{"compound": "stannite-type CZGSe", "method": "HSE", "volume of the unit cell [Å³]": 353.7, "number of formula units Z": 2}
{"compound": "SrGeB2O6", "space_group": "No. 148", "method": "PBE0", "cell volume (hexagonal axes) [Å³]": 324.9, "number of formula units Z": 3}
{"compound": "PbCa3Se4", "space_group": "No. 139", "method": "PET-OMat-S (machine-learned potential)", "volume of the unit cell (Z = 4) [Å³]": 880.8, "volume per atom [Å³]": 27.52}
{"compound": "trigonal LN", "method": "GGA-PBEsol", "unit cell volume (hexagonal axes) [Å³]": 314.4, "number of atoms in the cell": 30, "volume per atom [Å³]": 10.48}
{"compound": "RhCa16Si7O32", "space_group": "No. 8", "method": "r²SCAN", "cell volume V (Z = 2) [Å³]": 1552}
{"compound": "La4MgCaSe3S3", "space_group": "No. 10", "method": "PET-OMat-S (machine-learned potential)", "conventional cell volume (12 atoms) [Å³]": 306.7, "volume per atom [Å³]": 25.56}
{"compound": "AlBN2", "space_group": "No. 115", "method": "PET-OMat-S (machine-learned potential)", "conventional cell volume [Å³]": 32.81, "number of atoms in the cell": 4}
{"compound": "Zr3GeO", "space_group": "No. 63", "method": "SevenNet-l3i5 (machine-learned potential)", "volume of the unit cell (Z = 4) [Å³]": 342.4, "volume per atom [Å³]": 17.12}
{"compound": "AlScN2", "space_group": "No. 123", "method": "AM05", "conventional cell volume [Å³]": 39.87, "number of atoms in the cell": 4}
{"compound": "NbZrO4", "space_group": "No. 115", "method": "GGA-PBEsol", "cell volume V (Z = 1) [Å³]": 64.07, "volume per atom [Å³]": 10.68}
{"compound": "C14H14N4S4", "space_group": "No. 2", "method": "rVV10", "unit-cell volume [Å³]": 393.1, "number of atoms in the cell": 36}
{"compound": "YZrZn2", "space_group": "Fm-3m", "method": "GGA-PBEsol", "conventional cell volume [Å³]": 314.6, "number of formula units Z": 4, "volume per atom [Å³]": 19.66}
{"compound": "PbScPBr2", "space_group": "No. 187", "method": "r2SCAN+rVV10", "unit-cell volume (Z = 1) [Å³]": 182.5}
{"compound": "YTi2O5", "space_group": "C2/c", "method": "r2SCAN+U", "unit cell volume [Å³]": 404.5, "number of formula units Z": 4}
{"compound": "ScAgCuMg", "space_group": "F-43m", "method": "HSE", "unit cell volume (Z = 4) [Å³]": 287.0}
{"compound": "Bi3SbO2S4", "space_group": "No. 8", "method": "GGA-PBEsol", "conventional cell volume [Å³]": 434.2, "number of atoms in the cell": 20}
{"compound": "InAg", "space_group": "No. 166", "method": "PET-OMat-S (machine-learned potential)", "unit cell volume (hexagonal axes) [Å³]": 128.6, "number of formula units Z": 3}
{"compound": "Zn3S2Se", "space_group": "No. 164", "method": "r²SCAN", "unit cell volume (6 atoms) [Å³]": 102.3, "volume per atom [Å³]": 17.05}
{"compound": "caesium dichlorobromide", "space_group": "No. 166", "method": "vdW-DF2", "unit-cell volume (hexagonal axes, Z = 3) [Å³]": 420.6, "volume per atom [Å³]": 35.05}
{"compound": "cobalt pyroarsenate", "space_group": "No. 38", "method": "r2SCAN+U", "volume of the conventional unit cell [Å³]": 295.9, "number of formula units Z": 2}
{"compound": "GaIn3NAs3", "space_group": "No. 8", "method": "HISS", "cell volume (16 atoms) [Å³]": 365.7}
{"compound": "ZnIrY", "space_group": "No. 189", "method": "r²SCAN", "volume of the conventional unit cell (Z = 3) [Å³]": 170.0}
{"compound": "Hf2GeS4Se2", "space_group": "No. 8", "method": "rVV10", "volume of the unit cell (18 atoms) [Å³]": 429.7}
{"compound": "yttrium oxyiodide", "space_group": "No. 59", "method": "r2SCAN+D3(BJ)", "unit cell volume (Z = 2) [Å³]": 161.1, "volume per atom [Å³]": 26.85}